Simulation summary

At the r2SCAN meta-GGA level, monoclinic CdCu2GeSe3S (Cm, monoclinic) shows a stiffness coefficient c44 of 35.2 GPa, a stiffness coefficient c55 of 35.9 GPa, a stiffness coefficient c66 of 16.0 GPa, a stiffness coefficient c15 of -0.6 GPa, a stiffness coefficient c25 of 0.3 GPa and a stiffness coefficient c35 of -0.8 GPa. According to DFT (PBEsol), rhombohedral ordered Mg0.8Zn0.2O (R-3m, rhombohedral) has a static dielectric constant ε0 of 12.2.